Calculated properties

| formula | symmetry | functional | remark | Fermi-level spin polarization magnitude [%] |
|---|---|---|---|---|
| CoBeB | P-62m | DFT-r2SCAN | the magnetic order is undecided | 14 |